DFT results

With DFT (r2SCAN), we obtain for Mg<sub>2</sub>Pd<sub>8</sub>Al (C2/m) a real part of the dielectric function at 633 nm of -7.4 and a dielectric loss factor ε″ at 633 nm wavelength of 19. Calculations on C<sub>20</sub>H<sub>18</sub>N<sub>4</sub>O<sub>4</sub> (P-1) with r2SCAN+rVV10 yield a hole effective mass at 11 degrees from the crystallographic a direction of 3.8 m0 and a hole effective mass at 17° from the b axis of 16 m0. With DFT (r2SCAN), we obtain for NiIr2Sn4 (R-3m) an EFG V<sub>zz</sub> (Ni) of -5.38 ×10²¹ V/m², a (V<sub>xx</sub> − V<sub>yy</sub>)/V<sub>zz</sub> at the Ni site of 0.00, an absolute value of the nuclear quadrupole coupling constant of nickel of 21.1 MHz and a highest pure quadrupole resonance frequency of nickel of 10.5 MHz. With r2SCAN+U, we obtain for VSb<sub>3</sub>(PO<sub>4</sub>)<sub>6</sub> (P1) an EFG V<sub>zz</sub> (V) of 7.94 ×10²¹ V/m², a (V<sub>xx</sub> − V<sub>yy</sub>)/V<sub>zz</sub> at the V site of 0.48, an absolute value of the nuclear quadrupole coupling constant of vanadium of 9.98 MHz and a highest pure quadrupole resonance frequency of vanadium of 2.09 MHz. Calculations on Va<sub>Te</sub> in AgInTeSe (Cc) (defect formation energy minimized over growth conditions) with r2SCAN+rVV10 with HSE06 band edges yield a formation energy E<sub>f</sub> of the defect with charge +2 for a Fermi level at the top of the valence band of 1.54 eV, a formation energy E<sub>f</sub> of the defect with charge +1 for a Fermi level at the top of the valence band of 2.31 eV, a formation energy E<sub>f</sub> of the defect with charge 0 for a Fermi level at the top of the valence band of 1.72 eV, a formation energy E<sub>f</sub> of the defect with charge -1 for a Fermi level at the top of the valence band of 3.00 eV and a formation energy E<sub>f</sub> of the defect with charge -2 for a Fermi level at the top of the valence band of 3.85 eV. Calculations on Hf4CuSnC2 (P-6m2) with DFT (r2SCAN) yield an EFG V<sub>zz</sub> (C) of 0.18 ×10²¹ V/m² and a (V<sub>xx</sub> − V<sub>yy</sub>)/V<sub>zz</sub> at the C site of 0.00. Calculations on the MnCo<sub>2</sub>P (111) surface (Fm-3m) with DFT (r2SCAN) yield an electron work function of 4.64 eV. With r2SCAN+rVV10, we obtain for tetragonal FeGa<sub>3</sub> (001) covered by fcc Au (100), lattice match 2 a shortest interatomic distance across the interface of 2.41 Å and an interface dipole (ID) of 0.898 eV. Calculations on Ba<sub>3</sub>MgTe<sub>4</sub> (P2<sub>1</sub>/m) with r2SCAN+rVV10 yield a total magnetic moment per atom of 0.00 μB per atom. With DFT-PBEsol, we obtain for Cs<sub>2</sub>CdCl<sub>2</sub>Br<sub>2</sub> (I4/mmm) a lowest zone-center optical phonon frequency (negative if imaginary) of 38.50 cm⁻¹, an average electronic part of the relative permittivity of 3.209, a mean long-wavelength refractive index of 1.791 and a birefringence (n<sub>e</sub> − n<sub>o</sub>) of -0.004. Calculations on ordered K<sub>0.5</sub>Li<sub>0.5</sub>AgCl<sub>2</sub> (I222) with r2SCAN+rVV10 shifted to the HSE06 gap yield an E<sub>onset</sub> (direct absorption, α = 1/μm) of 3.96 eV, a calculated optical absorption onset relative to E<sub>g</sub> of 1.24 eV, an E<sub>onset</sub> (direct absorption, α = 10/μm) of 4.70 eV, a 589 nm absorption coefficient due to k-conserving transitions of 0.00 per μm and an ideal solar cell efficiency for a 0.5 μm thick absorber with direct absorption only of 0.1 %. With DFT (r2SCAN), we obtain for LaPdAs<sub>2</sub> (Cmcm) an EFG V<sub>zz</sub> (La) of 6.05 ×10²¹ V/m², a (V<sub>xx</sub> − V<sub>yy</sub>)/V<sub>zz</sub> at the La site of 0.19, an absolute value of the nuclear quadrupole coupling constant of lanthanum of 30.1 MHz and a highest pure quadrupole resonance frequency of lanthanum of 6.43 MHz. Calculations on O on P's site in CuPt-ordered Ga2AsP (R3m) with r2SCAN with HSE06 band edges (remark: further charges may be stable) yield a (+/-) charge transition level above the VBM of 0.92 eV and a (+/-) charge transition level below the CBM of 0.94 eV. With r2SCAN+U+rVV10, we obtain for Fr<sub>2</sub>NaMoI<sub>6</sub> (Fm-3m) an electron density-of-states effective mass of 0.66 m0, an electron effective density of states (Nc) at room temperature of 1.3e+19 cm⁻³, an energy separation to the next conduction band of the same spin of 0.32 eV, an effective mass of holes of 1.3 m0, a m<sub>dh</sub>* of 4.4 m0 and an effective density of states in the valence band at room temperature of 2.3e+20 cm⁻³. Calculations on AgZn5Al6 (Cmmm) with DFT (r2SCAN) yield an imaginary part of the dielectric constant due to interband transitions at 3 eV of 11 and an imaginary part of the dielectric constant due to interband transitions at 5 eV of 1.6. Calculations on L12 CrPt3 (Pm-3m) (+1.5% biaxial strain in the (001) plane) with WC yield an average DOS within approximately ±0.2 eV of the Fermi level of 1.266 states/eV per atom, a mean carrier speed at the Fermi energy of 2.826 10⁵ m/s, a spin polarization near the Fermi level of 57.13 % and a maximum spin magnetic moment on a single atom of 2.712 μB. When unstrained CrPt3 (Pm-3m) is measured, the ordered moment is 2.22 μB (for Cr, 300 K, ordered alloy).